Simulation summary

1. Cu1 In1 S1 Se1 (space group I212121): GW (G0W0 from HSE06) quasiparticle weight at valence top 0.74, quasiparticle weight at conduction bottom 0.79